{"formula": "SrPtSn", "sg": "Pnma", "xc": "r²SCAN", "G [GPa]": 30.6, "Young's modulus [GPa]": 81.2, "Poisson ratio": 0.32, "theoretical density [g/cc]": 9.11, "B [GPa]": 77.0, "universal anisotropic index": 0.39}
{"formula": "YTiRuO6", "sg": "P2_1/m", "xc": "r²SCAN", "G [GPa]": 62, "Young's modulus [GPa]": 161}
{"formula": "Sc3CuAu2Zn3", "sg": "P-62m", "xc": "r²SCAN", "G [GPa]": 36.1, "Young's modulus [GPa]": 97.3, "Poisson ratio": 0.35, "theoretical density [g/cc]": 8.36, "B [GPa]": 106, "universal anisotropic index": 1.6}
{"formula": "BaLaZn2Ge2", "sg": "P-3m1", "xc": "r²SCAN", "G [GPa]": 42.9, "Young's modulus [GPa]": 104, "Poisson ratio": 0.21, "theoretical density [g/cc]": 6.04, "B [GPa]": 58.5, "universal anisotropic index": 0.17}
{"formula": "Tl2Sn2S3", "sg": "C2/c", "xc": "r²SCAN+rVV10", "G [GPa]": 11, "Young's modulus [GPa]": 29}
{"formula": "Cr2NiIr", "sg": "P4/mmm", "xc": "r²SCAN", "G [GPa]": 130, "Young's modulus [GPa]": 319, "Poisson ratio": 0.23, "theoretical density [g/cc]": 11.7, "B [GPa]": 197, "universal anisotropic index": 0.75}
{"formula": "CuRhSe2S2", "sg": "P21/c", "xc": "r²SCAN", "G [GPa]": 45, "Young's modulus [GPa]": 118}
{"formula": "La2ScZn", "sg": "Imm2", "xc": "r²SCAN", "G [GPa]": 24.6, "Young's modulus [GPa]": 61.2, "Poisson ratio": 0.24, "theoretical density [g/cc]": 5.69, "B [GPa]": 39.3, "universal anisotropic index": 0.35}
{"formula": "NaBH4", "sg": "Pnma", "xc": "r²SCAN", "G [GPa]": 13.0, "Young's modulus [GPa]": 32.5, "Poisson ratio": 0.25, "theoretical density [g/cc]": 1.18, "B [GPa]": 21.7, "universal anisotropic index": 0.05, "experimental value": "NaBH4 (Fm-3m): density = 1.08 g/cm³, bulk modulus = 15 GPa"}
{"formula": "Ca2Au3Zn4Al", "sg": "P-4m2", "xc": "r²SCAN", "G [GPa]": 18.0, "Young's modulus [GPa]": 50.1, "Poisson ratio": 0.39, "theoretical density [g/cc]": 8.16, "B [GPa]": 73.6, "universal anisotropic index": 1.2}
{"formula": "BaSbF", "sg": "P21/m", "xc": "r²SCAN+rVV10", "G [GPa]": 19.0, "Young's modulus [GPa]": 49.9, "Poisson ratio": 0.31, "theoretical density [g/cc]": 5.35, "B [GPa]": 43.4, "universal anisotropic index": 0.75}
{"formula": "SrMg11Al", "sg": "C2/m", "xc": "r²SCAN", "G [GPa]": 27.2, "Young's modulus [GPa]": 65.9, "Poisson ratio": 0.21, "theoretical density [g/cc]": 2.03, "B [GPa]": 38.1, "universal anisotropic index": 0.17}